Task: estimate the DFT-r2SCAN result for K2Ba2SCl4 [Cm].
Answer: cell volume V 4552 Å³ and number of formula units Z 16

Task: estimate the r²SCAN+rVV10 result for PdLa2Se3 [#62].
Answer: volume of the conventional unit cell 594.5 Å³ and number of atoms in the cell 24